Simulation summary

Cu1 Ta1 (P-6m2, no. 187) | HSE12s+SOC | bulk modulus 152 GPa
Rh3 Ru1 Ti4 (P4/mmm, no. 123) | DFT-r2SCAN | bulk modulus 211 GPa
MgPb2I6 (C2/m) | rVV10 | bulk modulus 17 GPa
Ge1 O4 Pb1 (Pnc2, no. 30) | PET-MAD-S 1.6 (machine-learned potential) | bulk modulus 157 GPa
Mn2 Nb1 Pt9 (P4/mmm, no. 123) | DFT-r2SCAN | bulk modulus 239 GPa
Ag9 B1 S6 (P1, no. 1) | DFT-r2SCAN | bulk modulus 57 GPa
popovite (Cu5O2(AsO4)2) | r2SCAN+U | bulk modulus 92 GPa
Ba4 Bi5 Sn2 (P2/m, no. 10) | r2SCAN+rVV10 | bulk modulus 36 GPa